Computed values

DFT-PBE predicts that Al5PAs4 (R3m) has a unit cell volume (hexagonal axes) of 689.9 Å³, a number of formula units Z of 3 and a volume per atom of 23.00 Å³.
PET-OMAD-S (machine-learned potential) gives TaNb₂Si₂ (P4/mbm, tetragonal) a unit cell volume of 155.2 Å³ and a number of formula units Z of 2.
DFT-PBE predicts that LaNiIn₄ (Cmcm, orthorhombic) has a unit cell volume of 565.7 Å³ and a number of atoms in the cell of 24.
DFT-r2SCAN gives Sn₅C₄O (R-3m, rhombohedral) a unit cell volume (hexagonal axes) of 418.8 Å³ and a number of formula units Z of 3.
PET-OMAD-S (machine-learned potential) gives Ca₂Mg₃CdSb₄ (Cm, monoclinic) a unit cell volume (20 atoms) of 553.4 Å³.
MACE-MPA-0 (machine-learned potential) gives VWMnGe (F-43m) (remark: not the ground state) a unit cell volume (16 atoms) of 219.3 Å³.
PET-MAD-S 1.6 (machine-learned potential) predicts that CaAl2Si2-type BaCd₂As₂ has a unit cell volume (Z = 1) of 138.4 Å³.
DFT-r2SCAN predicts that InAlTe₃ (Cc, monoclinic) has a unit cell volume of 700.2 Å³ and a number of atoms in the cell of 20.